First-principles data

K2Ce(PO4)2 (I4_1/amd)
functional: DFT-PBE
cell volume V (Z = 4): 859.0 Å³

MnCoNiSi (F-43m)
functional: DFT (r2SCAN)
unit cell volume (Z = 4): 182.6 Å³

TaTiC2 (R3m)
functional: DFT-PBEsol
unit-cell volume (hexagonal axes): 159.8 Å³
number of atoms in the cell: 12

Ga3NAs2 (Imm2)
functional: DFT-PBEsol
conventional cell volume: 219.0 Å³
number of atoms in the cell: 12
volume per atom: 18.25 Å³

PtNi3SiGe (P-6m2)
functional: DFT (LDA)
unit-cell volume (Z = 1): 71.61 Å³
volume per atom: 11.93 Å³

B1 LaSe
functional: DFT-PBEsol
unit cell volume (Z = 4): 218.5 Å³

LiCa5Zn5Sn (Imm2)
functional: AM05
unit cell volume (Z = 2): 531.5 Å³

ZrGeSSe3 (P1)
functional: rev-vdW-DF2
conventional cell volume: 294.7 Å³
number of atoms in the cell: 12
volume per atom: 24.56 Å³